[r2SCAN] AgSeF6 (P312, No. 149): ε′(633 nm) = 0.65, ε2 at 633 nm = 0.67
[r2SCAN] BaInSi (Imma, No. 74): ε′(633 nm) = 2.0, ε2 at 633 nm = 11